{"formula": "Ca3YLu2Ni6", "sg": "Cmmm", "xc": "PET-OMat-S (machine-learned potential)", "volume of the unit cell (Z = 2) [Å³]": 464.9}
{"formula": "RbTlNi3S4", "sg": "Cmmm", "xc": "r²SCAN+rVV10", "volume of the conventional unit cell (36 atoms) [Å³]": 751.0, "volume per atom [Å³]": 20.86}
{"formula": "RbNa2Be3Sb3", "sg": "P-62m", "xc": "HSEsol", "volume of the conventional unit cell (Z = 1) [Å³]": 228.1}
{"formula": "awaruite (Ni3Fe)", "xc": "GGA-PBE", "unit cell volume (Z = 1) [Å³]": 44.41, "volume per atom [Å³]": 11.10}
{"formula": "SrZrSi", "sg": "Pmmn", "xc": "r²SCAN", "conventional cell volume (78 atoms) [Å³]": 2223}
{"formula": "GeBi4STe6", "sg": "P-3m1", "xc": "LDA", "volume of the conventional unit cell [Å³]": 366.5, "number of atoms in the cell": 12}
{"formula": "RuVO3", "sg": "R3c", "xc": "GGA-PBE", "unit cell volume (hexagonal axes) [Å³]": 304.3, "number of atoms in the cell": 30}
{"formula": "As2TeSeBr2", "sg": "P1", "xc": "LDA", "unit cell volume [Å³]": 317.3, "number of atoms in the cell": 12, "volume per atom [Å³]": 26.44}
{"formula": "Ru2BSb", "sg": "P21", "xc": "RPBE", "conventional cell volume (8 atoms) [Å³]": 129.3, "volume per atom [Å³]": 16.16}
{"formula": "CrPd2Zn6", "sg": "C2/m", "xc": "GGA-PBEsol", "volume of the conventional unit cell [Å³]": 250.7, "number of formula units Z": 2}
{"formula": "HfGeN2", "sg": "P4/mmm", "xc": "MACE-MPA-0 (machine-learned potential)", "unit cell volume [Å³]": 47.56, "number of atoms in the cell": 4, "volume per atom [Å³]": 11.89}
{"formula": "GeSi2", "sg": "P-3m1", "xc": "SCAN", "unit cell volume (6 atoms) [Å³]": 125.2, "volume per atom [Å³]": 20.86}
{"formula": "Ag2Au2Ga3", "sg": "C2/m", "xc": "r²SCAN", "unit cell volume [Å³]": 255.9, "number of atoms in the cell": 14}
{"formula": "ordered In0.5Al1.5O3", "sg": "Cm", "xc": "GGA-PBEsol", "unit-cell volume [Å³]": 211.5, "number of atoms in the cell": 20, "volume per atom [Å³]": 10.58}
{"formula": "SeOF2", "sg": "Pca21", "xc": "HSE06+D3", "volume of the conventional unit cell (16 atoms) [Å³]": 263.4}
{"formula": "Ti2ZnN", "sg": "C2/m", "xc": "r²SCAN", "unit-cell volume (16 atoms) [Å³]": 207.0}
{"formula": "Ca2Au2CoNiP4", "sg": "C222", "xc": "GGA-PBEsol", "remark": "doubtful: the cell isn't fully relaxed", "cell volume V [Å³]": 318.1, "number of formula units Z": 2}
{"formula": "TaNb2V2", "sg": "Cm", "xc": "GGA-PBEsol", "volume of the conventional unit cell [Å³]": 158.0, "number of atoms in the cell": 10}
{"formula": "La2SnO5", "sg": "P-1", "xc": "r²SCAN+rVV10", "volume of the unit cell (Z = 4) [Å³]": 461.4}
{"formula": "Sc4MnPd2Zn", "sg": "R-3m", "xc": "GGA-PBEsol", "unit cell volume (hexagonal axes) [Å³]": 405.3, "number of formula units Z": 3, "volume per atom [Å³]": 16.89}
{"formula": "NiCuSb2", "sg": "P-3m1", "xc": "GGA-PBEsol", "unit cell volume (4 atoms) [Å³]": 71.43}
{"formula": "Th3NbSn4Ge", "sg": "Cmcm", "xc": "r²SCAN", "volume of the unit cell (36 atoms) [Å³]": 935.3}
{"formula": "Ca2Au2Ga", "sg": "C2/m", "xc": "PET-OMat-S (machine-learned potential)", "unit cell volume [Å³]": 238.5, "number of atoms in the cell": 10}
{"formula": "YTiPtPd", "sg": "F-43m", "xc": "vdW-DF2", "unit-cell volume (16 atoms) [Å³]": 322.6}
{"formula": "Zn2InSb2", "sg": "I4/mmm", "xc": "GGA-PBEsol", "unit cell volume [Å³]": 237.0, "number of formula units Z": 2}
{"formula": "KPbIClBr", "sg": "Pmmm", "xc": "PET-MAD-S 1.6 (machine-learned potential)", "unit cell volume [Å³]": 210.3, "number of formula units Z": 1, "volume per atom [Å³]": 42.06}
{"formula": "RbLi2BiCl6", "sg": "R-3", "xc": "GGA-PBEsol", "unit cell volume (hexagonal axes, Z = 3) [Å³]": 876.6}
{"formula": "EuCu2Al3", "sg": "P6/mmm", "xc": "r²SCAN", "cell volume [Å³]": 103.2, "number of atoms in the cell": 6}
{"formula": "In4As3Sb", "sg": "Pmm2", "xc": "PET-MAD-S 1.6 (machine-learned potential)", "volume of the unit cell [Å³]": 239.4, "number of formula units Z": 1, "volume per atom [Å³]": 29.93}
{"formula": "HfGeSi2O8", "sg": "I-4m2", "xc": "GGA-PBEsol", "unit cell volume (Z = 2) [Å³]": 242.5}
{"formula": "Ca3Ag2F8", "sg": "P2/m", "xc": "SevenNet-0 (machine-learned potential)", "cell volume (13 atoms) [Å³]": 246.4}
{"formula": "SnZnS2", "sg": "R3m", "xc": "rev-vdW-DF2", "conventional cell volume (hexagonal axes) [Å³]": 297.3, "number of formula units Z": 3, "volume per atom [Å³]": 24.78}